Task: estimate the HSE06+D3 result for triclinic Bi3SbP4S4 (P1, triclinic).
Answer: volume of the unit cell 324.5 Å³ and number of formula units Z 1

Q: What does DFT-r2SCAN give for monoclinic ZrTa5C6 (C2/m, monoclinic)?
A: The volume of the unit cell is 273.1 Å³, the number of atoms in the cell is 24 and the volume per atom is 11.38 Å³.

Q: What does DFT-HSE06 give for monoclinic Al2B2N2SbAs (Cm, monoclinic)?
A: The volume of the unit cell is 212.8 Å³ and the number of formula units Z is 2.

Task: estimate the DFT-PBE result for tetragonal BaRh2P2 (I4/mmm, tetragonal).
Answer: volume of the unit cell (Z = 2) 200.0 Å³